First-principles data

HoNa2S4Tb (#10) by r2SCAN shifted to the HSE06 gap -> refractive index at long wavelengths 2.22, electronic permittivity 4.93, refractive index at 589 nm 2.33, birefringence at long wavelengths 0.116, birefringence at 589 nm 0.144, Abbe number 15
B12ClH12Rb3 (#166) by r2SCAN shifted to the HSE06 gap -> refractive index at long wavelengths 1.74, electronic permittivity 3.04, refractive index at 589 nm 1.77, birefringence at long wavelengths 0.005, birefringence at 589 nm 0.005, Abbe number 44
Ba3SmRhO6 (R-3c) by r2SCAN shifted to the HSE06 gap -> refractive index at long wavelengths 2.11, electronic permittivity 4.45, refractive index at 589 nm 2.17, birefringence at long wavelengths 0.109, birefringence at 589 nm 0.125, Abbe number 25
InRbSe2 (#15) by r2SCAN+rVV10 shifted to the HSE06 gap -> refractive index at long wavelengths 2.20, electronic permittivity 4.83, refractive index at 589 nm 2.35, birefringence at long wavelengths 0.023, birefringence at 589 nm 0.058, onset of direct absorption at 1 per μm 2.64 eV
AgBr4CdCs (#11) by r2SCAN+rVV10 shifted to the HSE06 gap -> refractive index at long wavelengths 1.86, electronic permittivity 3.47, refractive index at 589 nm 1.91, birefringence at long wavelengths 0.037, birefringence at 589 nm 0.036, Abbe number 26
C17H11LaO11 (#2) by r2SCAN+rVV10 shifted to the HSE06 gap -> refractive index at long wavelengths 1.80, electronic permittivity 3.23, refractive index at 589 nm 1.85, birefringence at long wavelengths 0.357, birefringence at 589 nm 0.402, Abbe number 21
tetragonal double perovskite CdO6Sr2W by r2SCAN shifted to the HSE06 gap -> refractive index at long wavelengths 2.06, electronic permittivity 4.24, refractive index at 589 nm 2.11, birefringence at long wavelengths 0.006, birefringence at 589 nm 0.002, Abbe number 27
Cr3O14P4 (#2) by r2SCAN+U shifted to the HSE06 gap -> refractive index at long wavelengths 1.75, electronic permittivity 3.07, refractive index at 589 nm 1.78, birefringence at long wavelengths 0.027, birefringence at 589 nm 0.032, Abbe number 39
AlF6FrMg (#74) by r2SCAN shifted to the HSE06 gap + SOC -> refractive index at long wavelengths 1.47, electronic permittivity 2.15, refractive index at 589 nm 1.47, birefringence at long wavelengths 0.003, birefringence at 589 nm 0.003, Abbe number 100
As4CsF13 (#82) by r2SCAN shifted to the HSE06 gap -> refractive index at long wavelengths 1.54, electronic permittivity 2.38, refractive index at 589 nm 1.56, birefringence at long wavelengths 0.030, birefringence at 589 nm 0.033, Abbe number 51
Zn2Ga2O5 (R3m) by r2SCAN shifted to the HSE06 gap -> refractive index at long wavelengths 1.91, electronic permittivity 3.64, refractive index at 589 nm 1.96, birefringence at long wavelengths 0.012, birefringence at 589 nm 0.009, Abbe number 23
Ba3GdInS6 (R-3c) by r2SCAN+rVV10 shifted to the HSE06 gap -> refractive index at long wavelengths 2.34, electronic permittivity 5.47, refractive index at 589 nm 2.46, birefringence at long wavelengths 0.083, birefringence at 589 nm 0.109, Abbe number 15
Sb2Se5Sn2 (#164) by r2SCAN+rVV10 shifted to the HSE06 gap -> refractive index at long wavelengths 5.50, electronic permittivity 30.2, refractive index at 589 nm 5.22, birefringence at long wavelengths 0.232, birefringence at 589 nm 1.702, onset of direct absorption at 1 per μm 0.60 eV
Mg2ScPaN4 (P2/m) by r2SCAN shifted to the HSE06 gap -> refractive index at long wavelengths 2.52, electronic permittivity 6.37, refractive index at 589 nm 2.65, birefringence at long wavelengths 0.190, birefringence at 589 nm 0.210, Abbe number 15
SrLa2Te4 (Cmcm) by r2SCAN+rVV10 shifted to the HSE06 gap -> refractive index at long wavelengths 2.70, electronic permittivity 7.27, refractive index at 589 nm 3.14, birefringence at long wavelengths 0.031, birefringence at 589 nm 0.107, onset of direct absorption at 1 per μm 1.93 eV
C13H17NO (P21) by r2SCAN+rVV10 shifted to the HSE06 gap -> refractive index at long wavelengths 1.70, electronic permittivity 2.89, refractive index at 589 nm 1.73, birefringence at long wavelengths 0.140, birefringence at 589 nm 0.152, Abbe number 31
C11H12Cl2N2OS (P-1) by r2SCAN+rVV10 shifted to the HSE06 gap -> refractive index at long wavelengths 1.77, electronic permittivity 3.14, refractive index at 589 nm 1.82, birefringence at long wavelengths 0.145, birefringence at 589 nm 0.162, Abbe number 24
Sr3YbRhO6 (R-3c) by r2SCAN shifted to the HSE06 gap -> refractive index at long wavelengths 1.99, electronic permittivity 3.97, refractive index at 589 nm 2.04, birefringence at long wavelengths 0.219, birefringence at 589 nm 0.274, Abbe number 26
As3Ba2Mg2 (#12) by r2SCAN+rVV10 shifted to the HSE06 gap -> refractive index at long wavelengths 2.94, electronic permittivity 8.63, refractive index at 589 nm 3.31, birefringence at long wavelengths 0.146, birefringence at 589 nm 0.312, onset of direct absorption at 1 per μm 1.06 eV
HfS5Y2 (#62) by r2SCAN shifted to the HSE06 gap -> refractive index at long wavelengths 2.76, electronic permittivity 7.59, refractive index at 589 nm 2.97, birefringence at long wavelengths 0.048, birefringence at 589 nm 0.066, onset of direct absorption at 1 per μm 2.57 eV
CuLa2O6Pt (#11) by r2SCAN shifted to the HSE06 gap -> refractive index at long wavelengths 2.54, electronic permittivity 6.45, refractive index at 589 nm 2.83, birefringence at long wavelengths 0.133, birefringence at 589 nm 0.285, onset of direct absorption at 1 per μm 2.38 eV
RbNpVBr6 (P-31c) by r2SCAN+U+rVV10 shifted to the HSE06 gap -> refractive index at long wavelengths 1.73, electronic permittivity 3.00, refractive index at 589 nm 1.76, birefringence at long wavelengths 0.046, birefringence at 589 nm 0.053, Abbe number 35
Bi2S3Sn2Te2 (#164) by r2SCAN+rVV10 shifted to the HSE06 gap -> refractive index at long wavelengths 4.58, electronic permittivity 21.0, refractive index at 589 nm 5.91, birefringence at long wavelengths 0.172, birefringence at 589 nm 0.451, onset of direct absorption at 1 per μm 0.88 eV
K2GeTe3O12 (R-3m) by r2SCAN shifted to the HSE06 gap -> refractive index at long wavelengths 1.82, electronic permittivity 3.31, refractive index at 589 nm 1.86, birefringence at long wavelengths 0.048, birefringence at 589 nm 0.051, Abbe number 29
CsLiO4Se (#159) by r2SCAN shifted to the HSE06 gap -> refractive index at long wavelengths 1.60, electronic permittivity 2.55, refractive index at 589 nm 1.61, birefringence at long wavelengths 0.004, birefringence at 589 nm 0.004, Abbe number 60
K2NpSe4Sr (#10) by r2SCAN+rVV10 shifted to the HSE06 gap -> refractive index at long wavelengths 2.24, electronic permittivity 5.01, refractive index at 589 nm 2.45, birefringence at long wavelengths 0.181, birefringence at 589 nm 0.304, onset of direct absorption at 1 per μm 2.27 eV
Al(NH3)2Br3 (C2/m) by r2SCAN+rVV10 shifted to the HSE06 gap -> refractive index at long wavelengths 1.78, electronic permittivity 3.16, refractive index at 589 nm 1.81, birefringence at long wavelengths 0.123, birefringence at 589 nm 0.134, Abbe number 38
C10H10Cl2Cr2N2O6 (#14) by r2SCAN+rVV10 shifted to the HSE06 gap -> refractive index at long wavelengths 1.91, electronic permittivity 3.66, refractive index at 589 nm 1.98, birefringence at long wavelengths 0.202, birefringence at 589 nm 0.221, Abbe number 18
MoO5Sb (#14) by r2SCAN+U shifted to the HSE06 gap -> refractive index at long wavelengths 2.28, electronic permittivity 5.19, refractive index at 589 nm 2.44, birefringence at long wavelengths 0.137, birefringence at 589 nm 0.202, onset of direct absorption at 1 per μm 2.45 eV
Cl6Cs2HoRb (#14) by r2SCAN+rVV10 shifted to the HSE06 gap -> refractive index at long wavelengths 1.63, electronic permittivity 2.64, refractive index at 589 nm 1.65, birefringence at long wavelengths 0.004, birefringence at 589 nm 0.005, Abbe number 46
Ba3Rh2O9 (R-3c) by r2SCAN shifted to the HSE06 gap -> refractive index at long wavelengths 2.60, electronic permittivity 6.74, refractive index at 589 nm 3.33, birefringence at long wavelengths 0.047, birefringence at 589 nm 0.469, onset of direct absorption at 1 per μm 2.20 eV
InF (P63/m) by r2SCAN+rVV10 shifted to the HSE06 gap -> refractive index at long wavelengths 2.68, electronic permittivity 7.18, refractive index at 589 nm 3.70, birefringence at long wavelengths 0.658, birefringence at 589 nm 2.290, onset of direct absorption at 1 per μm 1.99 eV